Ta₂PtSe₄S₂ in C2/m
functional: HSE
theoretical band gap: 0.0 eV